| Crystal | Symmetry | Case | Method | Bulk elastic modulus [GPa] |
|---|---|---|---|---|
| Ta4VMn5 | P4/mmm | - | PBEsol | 258 |
| Y2Hf2N3 | R-3m | - | r2SCAN | 148 |
| Sr2LaAg6 | P6/mmm | - | r2SCAN | 48 |
| CuC2NH2Br | P-1 | - | r²SCAN+D4 | 18 |
| CaNi2Ga3 | Cmcm | - | r2SCAN | 96 |
| Y2S2Se | R-3m | on the lattice of Bi2S2Se | r²SCAN+D3(BJ) | 25 |
| Ba6PtCu | R-3 | - | r2SCAN | 13 |
| CaAu5 | F-43m | - | r2SCAN | 114 |
| La2Lu2SiGeO | Cmmm | - | SevenNet-l3i5 (machine-learned potential) | 95 |
| Cu2SiSeS2 | Imm2 | - | r2SCAN | 82 |
| Ga4AlBP6 | P3m1 | - | PET-MAD-S 1.6 (machine-learned potential) | 88 |
| YCo2Sn | Fm-3m | - | PBEsol | 136 |
| Ba5Si6 | Cmmm | - | r2SCAN | 40 |
| alpha-lead orthovanadate | - | - | r2SCAN | 38 |
| ZrNb2V2O6 | Cmcm | - | r²SCAN+U | 189 |
| CaFe3Ni2 | P6/mmm | - | r2SCAN | 110 |